Simulation summary

When NbNiGe (Pnma) is calculated with r²SCAN, the formation energy relative to the convex hull is 0.0 meV per atom, the crystal binding energy relative to isolated atoms is 5.52 eV/atom, the electronic DOS g(EF) is 0.55 per eV per atom, the Sommerfeld constant without mass enhancement is 3.87 mJ/(mol K²) and the crystallographic density Dx is 8.78 g/cm3.
When Y₂PtGe₃ (Fmmm) is calculated with r²SCAN, the formation energy relative to the convex hull is 4 meV per atom, the crystal binding energy relative to isolated atoms is 5.22 eV/atom, the electronic DOS g(EF) is 0.43 per eV per atom, the Sommerfeld constant without mass enhancement is 6.12 mJ/(mol K²), the crystallographic density Dx is 7.90 g/cm3 and the formation energy with SOC is -0.955 eV/atom.
When Zr3Ag (Pm-3n) is calculated with r²SCAN, the formation energy relative to the convex hull is 65 meV per atom, the crystal binding energy relative to isolated atoms is 4.99 eV/atom, the electronic DOS g(EF) is 1.26 per eV per atom, the Sommerfeld constant without mass enhancement is 11.84 mJ/(mol K²) and the crystallographic density Dx is 7.42 g/cm3.
When VFeB₃ (Cmcm) is calculated with r²SCAN, the formation energy relative to the convex hull is 0.0 meV per atom, the crystal binding energy relative to isolated atoms is 6.16 eV/atom, the electronic DOS g(EF) is 0.36 per eV per atom, the Sommerfeld constant without mass enhancement is 4.30 mJ/(mol K²) and the crystallographic density Dx is 5.90 g/cm3.
We ran r²SCAN on ScHfAu (C2/m) and found that its formation energy relative to the convex hull is 100 meV per atom, its crystal binding energy relative to isolated atoms is 5.09 eV/atom, its electronic DOS g(EF) is 0.74 per eV per atom, its Sommerfeld constant without mass enhancement is 5.22 mJ/(mol K²), its crystallographic density Dx is 11.27 g/cm3 and its formation energy with SOC is -0.513 eV/atom.
When Ca₃Pt₂P₄ (C2/m) is calculated with r²SCAN, the formation energy relative to the convex hull is 41 meV per atom, the crystal binding energy relative to isolated atoms is 4.63 eV/atom, the electronic DOS g(EF) is 0.34 per eV per atom, the Sommerfeld constant without mass enhancement is 7.20 mJ/(mol K²), the crystallographic density Dx is 6.03 g/cm3 and the formation energy with SOC is -1.153 eV/atom.
When Pd₂AsO₆ (P4₂/mnm) is calculated with r²SCAN, the formation energy relative to the convex hull is 31 meV per atom, the crystal binding energy relative to isolated atoms is 3.86 eV/atom, the electronic DOS g(EF) is 0.18 per eV per atom, the Sommerfeld constant without mass enhancement is 3.78 mJ/(mol K²) and the crystallographic density Dx is 6.81 g/cm3.
We ran r²SCAN on TaNiRuCu (Pmmm) and found that its formation energy relative to the convex hull is 59 meV per atom, its crystal binding energy relative to isolated atoms is 5.92 eV/atom, its electronic DOS g(EF) is 0.18 per eV per atom, its Sommerfeld constant without mass enhancement is 1.72 mJ/(mol K²), its crystallographic density Dx is 12.73 g/cm3 and its formation energy with SOC is -0.228 eV/atom.
We ran r²SCAN on K₃NaOs₂O₉ (P6₃/mmc) and found that its formation energy relative to the convex hull is 0.0 meV per atom, its crystal binding energy relative to isolated atoms is 4.57 eV/atom, its electronic DOS g(EF) is 0.13 per eV per atom, its Sommerfeld constant without mass enhancement is 4.7 mJ/(mol K²), its crystallographic density Dx is 4.99 g/cm3 and its formation energy with SOC is -1.543 eV/atom.
When Ti₂Zn₂Sn (Cmmm) is calculated with r²SCAN, the formation energy relative to the convex hull is 79 meV per atom, the crystal binding energy relative to isolated atoms is 3.37 eV/atom, the electronic DOS g(EF) is 0.40 per eV per atom, the Sommerfeld constant without mass enhancement is 4.75 mJ/(mol K²), the crystallographic density Dx is 6.93 g/cm3 and the formation energy with SOC is -0.257 eV/atom.
We ran r2SCAN+rVV10 on Ag₃PtCl₈ (C222) and found that its formation energy relative to the convex hull is 27 meV per atom, its crystal binding energy relative to isolated atoms is 2.83 eV/atom, its electronic DOS g(EF) is 0.46 per eV per atom, its Sommerfeld constant without mass enhancement is 13.2 mJ/(mol K²), its crystallographic density Dx is 4.63 g/cm3 and its formation energy with SOC is -0.661 eV/atom.
We ran r²SCAN on hexagonal Laves phase NbCr₂ and found that its formation energy relative to the convex hull is 168 meV per atom, its crystal binding energy relative to isolated atoms is 4.30 eV/atom, its electronic DOS g(EF) is 0.88 per eV per atom, its Sommerfeld constant without mass enhancement is 6.18 mJ/(mol K²) and its crystallographic density Dx is 7.88 g/cm3. In experiments on it, the density is 7.6 g/cm³ (C14).
We ran r²SCAN on VMoCr₂ (Fm3̄m) and found that its formation energy relative to the convex hull is 115 meV per atom, its crystal binding energy relative to isolated atoms is 4.27 eV/atom, its electronic DOS g(EF) is 0.44 per eV per atom, its Sommerfeld constant without mass enhancement is 4.12 mJ/(mol K²) and its crystallographic density Dx is 7.88 g/cm3.
When La₂Pd₃PtSb₄ (P4̄m2) is calculated with r²SCAN, the formation energy relative to the convex hull is 23 meV per atom, the crystal binding energy relative to isolated atoms is 4.56 eV/atom, the electronic DOS g(EF) is 0.35 per eV per atom, the Sommerfeld constant without mass enhancement is 8.3 mJ/(mol K²), the crystallographic density Dx is 9.24 g/cm3 and the formation energy with SOC is -0.941 eV/atom.
When Zr₂CoP (Amm2) is calculated with r²SCAN, the formation energy relative to the convex hull is 22 meV per atom, the crystal binding energy relative to isolated atoms is 5.82 eV/atom, the electronic DOS g(EF) is 0.61 per eV per atom, the Sommerfeld constant without mass enhancement is 5.72 mJ/(mol K²) and the crystallographic density Dx is 6.73 g/cm3.
When RhBi₃ (Im3̄) is calculated with r2SCAN+rVV10, the formation energy relative to the convex hull is 1 meV per atom, the crystal binding energy relative to isolated atoms is 3.54 eV/atom, the electronic DOS g(EF) is 0.06 per eV per atom, the Sommerfeld constant without mass enhancement is 0.56 mJ/(mol K²), the crystallographic density Dx is 10.77 g/cm3 and the formation energy with SOC is -0.112 eV/atom. Measurements on RhBi3 (β) find a density of 10.7 g/cm³ (metastable phase, pycnometric).
We ran r2SCAN+rVV10 on Ba₂Pd (P6₃mc) and found that its formation energy relative to the convex hull is 0.0 meV per atom, its crystal binding energy relative to isolated atoms is 3.38 eV/atom, its electronic DOS g(EF) is 0.43 per eV per atom, its Sommerfeld constant without mass enhancement is 3.06 mJ/(mol K²) and its crystallographic density Dx is 4.70 g/cm3.
When SrBiSb (P21/m) is calculated with r2SCAN+rVV10, the formation energy relative to the convex hull is 4 meV per atom, the crystal binding energy relative to isolated atoms is 3.21 eV/atom, the electronic DOS g(EF) is 0.16 per eV per atom, the Sommerfeld constant without mass enhancement is 1.17 mJ/(mol K²), the crystallographic density Dx is 7.09 g/cm3 and the formation energy with SOC is -0.778 eV/atom.
When Mg₃Ag₄Ga (I4/mmm) is calculated with r²SCAN, the formation energy relative to the convex hull is 5 meV per atom, the crystal binding energy relative to isolated atoms is 2.60 eV/atom, the electronic DOS g(EF) is 0.20 per eV per atom, the Sommerfeld constant without mass enhancement is 3.84 mJ/(mol K²) and the crystallographic density Dx is 6.81 g/cm3.
When CaNi2O4 (Cmcm) is calculated with r2SCAN+U, the formation energy relative to the convex hull is 51 meV per atom, the electronic DOS g(EF) is 0.17 per eV per atom, the Sommerfeld constant without mass enhancement is 2.87 mJ/(mol K²) and the crystallographic density Dx is 5.28 g/cm3.
We ran r²SCAN on BaIn(AsO4)2 (C2/m) and found that its formation energy relative to the convex hull is 117 meV per atom, its crystal binding energy relative to isolated atoms is 4.48 eV/atom, its electronic DOS g(EF) is 0.36 per eV per atom, its Sommerfeld constant without mass enhancement is 10.3 mJ/(mol K²) and its crystallographic density Dx is 4.68 g/cm3.
When Ta₃V₃Pt₂ (R32) is calculated with r²SCAN, the formation energy relative to the convex hull is 6 meV per atom, the crystal binding energy relative to isolated atoms is 6.63 eV/atom, the electronic DOS g(EF) is 0.77 per eV per atom, the Sommerfeld constant without mass enhancement is 14.48 mJ/(mol K²), the crystallographic density Dx is 14.45 g/cm3 and the formation energy with SOC is -0.485 eV/atom.
When AgMnO₃ (P4/mbm) is calculated with r2SCAN+U, the formation energy relative to the convex hull is 142 meV per atom, the electronic DOS g(EF) is 0.28 per eV per atom, the Sommerfeld constant without mass enhancement is 3.30 mJ/(mol K²) and the crystallographic density Dx is 6.81 g/cm3.
We ran r²SCAN on Cu₃Cr₄Se₈ (Imm2) and found that its formation energy relative to the convex hull is 19 meV per atom, its crystal binding energy relative to isolated atoms is 3.70 eV/atom, its electronic DOS g(EF) is 0.30 per eV per atom, its Sommerfeld constant without mass enhancement is 10.6 mJ/(mol K²) and its crystallographic density Dx is 5.84 g/cm3.